Ni4AgZn4Al [P4/m] / r2SCAN+rVV10 / conventional cell volume 122.3 Å³ / number of atoms in the cell 10
Mn3CoNi3Sn [Pmm2] / DFT-PBE / conventional cell volume 104.8 Å³ / number of formula units Z 1
SnSiO4 [Cmmm] / PBE+D3 / conventional cell volume 123.1 Å³ / number of formula units Z 2
Mg3Hf2Ni2 [Cmmm] / DFT-r2SCAN / conventional cell volume (14 atoms) 262.9 Å³ / volume per atom 18.78 Å³
K2TiAt6 [Fm-3m] / r2SCAN+rVV10 / conventional cell volume 1530 Å³ / number of formula units Z 4 / volume per atom 42.49 Å³
Ca2TaO3 [C2/m] / DFT-PBEsol (remark: doubtful: it relaxed to a cell whose proportions differ from the given one's by over 8%) / conventional cell volume 144.0 Å³ / number of atoms in the cell 12
B1 TaC / RPBE / conventional cell volume 91.00 Å³ / number of atoms in the cell 8 / volume per atom 11.37 Å³
hcp Sn [P63/mmc] / DFT-PBEsol / conventional cell volume (2 atoms) 52.32 Å³